Computed values

KAg2PS4 (I-42m) by B3LYP → unit cell volume 395.4 Å³, number of formula units Z 2, volume per atom 24.71 Å³
Pb$_6$S$_2$TeSe$_3$ (C2) by DFT-HSE06 → unit cell volume 703.3 Å³, number of atoms in the cell 24
Zr$_2$TiZn$_3$ (R-3m) by DFT-r2SCAN → unit cell volume (hexagonal axes) 314.3 Å³, number of formula units Z 3
Hf2VPt (P4/mmm) by r2SCAN+SOC → unit cell volume (4 atoms) 70.59 Å³
CaBeSiO4 (I-4) by DFT-r2SCAN → unit cell volume (Z = 2) 160.6 Å³
La$_2$CuFeO$_6$ (P2$_1$/c) by DFT-r2SCAN → unit cell volume (20 atoms) 235.6 Å³
Mg(OH)$_2$·H$_2$O (Cm) by vdW-DF-cx → unit cell volume 127.4 Å³, number of formula units Z 2
BAl$_2$P$_2$As (I-4m2) by PET-OMAD-S (machine-learned potential) → unit cell volume (12 atoms) 214.7 Å³, volume per atom 17.89 Å³
Mg$_3$Si$_2$Te$_6$ (P-31c) by DFT-r2SCAN → unit cell volume (Z = 2) 645.0 Å³
Li$_2$Si$_3$O$_7$ (Pbcm) by PET-OMat-S (machine-learned potential) → unit cell volume (Z = 4) 592.8 Å³, volume per atom 12.35 Å³
B2NP (P-6m2) by MACE-MPA-0+D3(BJ) (machine-learned potential) (remark: doubtful: it relaxed to a cell whose proportions differ from the given one's by over 8%) → unit cell volume 46.40 Å³, number of atoms in the cell 4
GaAl$_2$H$_9$ (P-3m1) by PET-MAD-S 1.6 (machine-learned potential) → unit cell volume (12 atoms) 119.7 Å³, volume per atom 9.974 Å³
VTaSi (P4/nmm) by PET-OMAD-S (machine-learned potential) → unit cell volume (Z = 2) 91.37 Å³
Pd2Ge (P63/mmc) by DFT (LDA) → unit cell volume (6 atoms) 85.77 Å³, volume per atom 14.30 Å³
Rb$_2$LiAs (Cmcm) by PET-MAD-S 1.6+D3(BJ) (machine-learned potential) → unit cell volume 526.0 Å³, number of formula units Z 4, volume per atom 32.87 Å³
rock-salt InN (Fm-3m) by PET-OMat-S (machine-learned potential) → unit cell volume 104.8 Å³, number of atoms in the cell 8, volume per atom 13.10 Å³
PbBe$_7$S$_5$Se$_3$ (P3m1) by r2SCAN+SOC → unit cell volume (Z = 1) 275.6 Å³, volume per atom 17.22 Å³
CsPtO$_6$I (P312) by MACE-MPA-0 (machine-learned potential) → unit cell volume (9 atoms) 171.4 Å³
IrPS (P2$_1$3) by DFT-r2SCAN → unit cell volume 182.0 Å³, number of formula units Z 4
Li$_3$Al$_2$ (R-3m) by vdW-DF2 → unit cell volume (hexagonal axes) 245.6 Å³, number of formula units Z 3
NaLiNb$_2$O$_6$ (R3) by SevenNet-l3i5 (machine-learned potential) → unit cell volume (hexagonal axes) 359.4 Å³, number of atoms in the cell 30
Zr$_3$Co$_2$Cu (P4/mmm) by EAM (force field) → unit cell volume (6 atoms) 96.75 Å³
Ti$_2$PdNi$_3$Al$_2$ (P-4m2) by AM05 → unit cell volume (8 atoms) 103.9 Å³
Sc$_2$BiTe (Pbcm) by r2SCAN+rVV10 → unit cell volume 422.4 Å³, number of atoms in the cell 16, volume per atom 26.40 Å³